Calculated properties

compound & symmetry & system & functional & result \\
\hline
hexagonal Ga$_{3}$OsY$_{2}$ & P6$_{3}$/mmc & (20-21)-oriented surface & r2SCAN & surface energy 1.53 J/m2 \\
tetragonal ZrSc$_{2}$Cd & P4/mmm & +1.5% equibiaxial strain in (001) & PET-OMat-S (machine-learned potential) & energy relative to the unstrained cell 2.269 meV/atom; mean in-plane stress, positive in tension 1.137 GPa \\
trigonal Mn$_{3}$LiS$_{4}$F$_{2}$ & P-3m1 & +2% uniaxial strain parallel to [11-20] & LDA & computed band gap 0.00 eV \\
Ta2TiSiC4 & P3m1 & P3m1 order with 30% unlike pairs & MACE-MPA-0 (machine-learned potential) & elastic constant C44 49.51 GPa; highest zone-centre vibration of the computed cell 583.5 cm⁻¹; energy relative to the P3m1 order with 40% unlike pairs 10.97 meV/atom; Poisson's ratio (Hill average) 0.342; longitudinal speed of sound in a polycrystal 5.722 km/s; transverse speed of sound in a polycrystal 2.804 km/s \\
Pnma SrCaSn(100) on 4H SiC(11-20) & - & - & r²SCAN+rVV10 & work of separation 1.44 J/m²; shortest distance across 2.45 Å; interface dipole -2.03 eV \\
La2Rh3IrSn4 & P-4m2 & - & r2SCAN & resistivity times mean free path along worst axis 34.6 ×10⁻¹⁶ Ω m² \\
tetragonal La$_{2}$SbSe & P4/mmm & - & r2SCAN & resistivity from phonons at 300 K (in the basal plane) 27.55 μΩ cm; resistivity from phonons at 300 K (along c) 24.27 μΩ cm; electron-phonon coupling constant λ 0.270; electrons' mean free path at 300 K 8.583 nm \\
tetragonal Pt$_{8}$Ge & I4/mmm & - & r2SCAN & volume 15.2 Å³/atom \\
tetragonal SnGeMoO$_{6}$ & P4$_{2}$nm & - & r2SCAN & largest spin moment within a sphere 1.06 μB; best other order less best altermagnet -6.0 meV per magnetic atom \\
trigonal Sn$_{2}$Cu$_{2}$ScY & P3m1 & - & HSE06 & computed band gap 0.00 eV \\
orthorhombic Bi$_{2}$Co$_{2}$NbSc & Pmn2$_{1}$ & - & r2SCAN & bulk modulus 125 GPa \\
CeCu2Pb2 & I4/mmm & - & LDA & volume 21.4 Å³/atom \\